{"compound": "ZrSi in contact with InGaP2(001)", "method": "r2SCAN", "interface energy [J m⁻²]": 0.34}
{"compound": "rhombohedral AuTaO3", "space_group": "R3c", "method": "r²SCAN+rVV10", "atomic volume [Å3/atom]": 12}
{"compound": "orthorhombic RhPtZn6", "space_group": "Pmm2", "method": "r2SCAN", "atomic volume [Å3/atom]": 14}
{"compound": "trigonal InGe2SbTe5", "space_group": "P3m1", "method": "HSE06", "calculated electronic band gap [eV]": 0.0}
{"compound": "monolayer GaSe contacted by Co(10-10)", "method": "r²SCAN+rVV10", "Wad (unrelaxed) [J m⁻²]": 0.815, "equilibrium interlayer distance deq [Å]": 2.26, "work function Φ of the contact [eV]": 4.84, "ΔE_vac on adding the sheet [eV]": -0.731}
{"compound": "tetragonal CaCoIrAs2", "space_group": "I-4m2", "method": "r2SCAN", "density of states at the Fermi level [per eV per atom]": 0.35}
{"compound": "orthorhombic LuTc4Ge2", "space_group": "Cmmm", "method": "r2SCAN", "electron occupation of the 5d subshell per lutetium atom": 2.1, "band center ε_5d − EF of occupied Lu states [eV]": -2.66, "electron occupation of the 4f subshell per lutetium atom": 14, "band center ε_4f − EF of occupied Lu states [eV]": -5.27, "electron occupation of the 4d subshell per technetium atom": 6.1, "band center ε_4d − EF of occupied Tc states [eV]": -2.62}
{"compound": "triclinic SrCa3Rh(001) surface", "space_group": "P-1", "system": "d_slab = 21.1 Å", "method": "SCAN+rVV10", "remark": "doubtful: it includes the strain energy of another functional's geometry", "surface energy per unit area [J m⁻²]": 0.5}
{"compound": "CoRuNi2", "space_group": "Pmm2", "system": "Pmm2 order", "method": "PBEsol", "atomic volume [Å3/atom]": 11}
{"compound": "SrLaCo", "space_group": "Cmcm", "method": "r2SCAN", "remark": "without LO-TO splitting", "top zone-centre optical mode [cm^-1]": 225}
{"compound": "SrCu2Sb2", "space_group": "I4/mmm", "method": "r2SCAN", "mean imaginary part of the interband dielectric function from 800 to 2500 nm": 20}
{"compound": "Zn5Te4Se", "space_group": "R3m", "method": "Boltzmann equation in r²SCAN", "off-diagonal share of the lattice thermal conductivity at room temperature from r2SCAN Boltzmann transport [%]": 1.00, "κL,max/κL,min at room temperature (r2SCAN, BTE)": 1.09, "lowest directional κL at room temperature (r2SCAN, phonon BTE) [W/m-K]": 9.43, "⟨Γ/ω⟩ (phonon BTE, r2SCAN, 300 K) [%]": 1.20, "Tr(κL)/3 (r2SCAN, T = 300 K) [W/m-K]": 10.0}